crystal; symmetry; theory; result
monoclinic TiTaTe4; C2/m; r²SCAN+rVV10; "field gradient Vzz (Ti) -3.56 ×10²¹ V/m²; field gradient's asymmetry (Ti) 0.16; quadrupole coupling size (Ti) 21.3 MHz; highest NQR line (Ti) 4.55 MHz; field gradient Vzz (Ta) -17.7 ×10²¹ V/m²; field gradient's asymmetry (Ta) 0.21"
monoclinic Co2NiPt8; C2/m; DFT (r2SCAN); "field gradient Vzz (Co) -4.40 ×10²¹ V/m²; quadrupole coupling size (Co) 44.7 MHz; highest NQR line (Co) 9.57 MHz; field gradient Vzz (Ni) -4.09 ×10²¹ V/m²; field gradient's asymmetry (Ni) 0.79"
TiMn5Al4; P4/mmm; DFT (r2SCAN); "field gradient Vzz (Ti) 1.84 ×10²¹ V/m²; field gradient's asymmetry (Ti) 0.00; quadrupole coupling size (Ti) 11.0 MHz; highest NQR line (Ti) 2.36 MHz"
cubic Eu2FeH6; Fm-3m; DFT (r2SCAN); "field gradient Vzz (Eu) 0.00 ×10²¹ V/m²; field gradient Vzz (Fe) 0.00 ×10²¹ V/m²; field gradient Vzz (H) 0.73 ×10²¹ V/m²; field gradient's asymmetry (H) 0.00; quadrupole coupling size (H) 0.050 MHz; highest NQR line (H) 0.038 MHz"